Simulation summary

AgAlTeSe (space group I212121, #24), (011) surface, top layer Ag, then Te, from the bulk band edges by r2SCAN+rVV10 => E_vac − E_VBM 5.56 eV
LaY2In2 intermetallic (space group Cmcm, #63) by r²SCAN => Fermi-level DOS projected onto La 5d orbitals (per eV per La atom) 1.24, Fermi-level DOS projected onto La 4f orbitals (per eV per La atom) 0.10, Fermi-level DOS projected onto Y 4d orbitals (per eV per Y atom) 1.02, Fermi-level DOS projected onto In 5s orbitals (per eV per In atom) 0.045, Fermi-level DOS projected onto In 5p orbitals (per eV per In atom) 0.43
perovskite lanthanum scandate by r²SCAN => percent a-axis strain at 1% volumetric strain 0.37, Δb/b (%) per 1% ΔV/V 0.37, Δc/c (%) per 1% ΔV/V 0.26
TaMo5 intermetallic (space group Cmmm, #65), at 10 GPa by PET-OMat-S (machine-learned potential) => lowest zone-centre optic mode frequency (negative when imaginary) 163.4 cm-1